DFT results

| Formula | Symmetry | Theory | net magnetic moment per f.u. [Bohr magnetons] |
|---|---|---|---|
| Ti4CoPd | P4/mmm | GGA-PBEsol | 0.39 |
| La4Mn | P-3m1 | r2SCAN meta-GGA | 3.1 |